First-principles data

Mo2UB6 [Immm, no. 71], without spin polarization
functional: r²SCAN
bulk elastic modulus: 264 GPa

K2Ca(SO4)2·H2O [P2_1/m, no. 11]
functional: r²SCAN
ΔHf: -2.0 eV atom⁻¹
observed: formation enthalpy = -3172 kJ/mol for K2Ca(SO4)2(H2O) (syngenite, 298 K)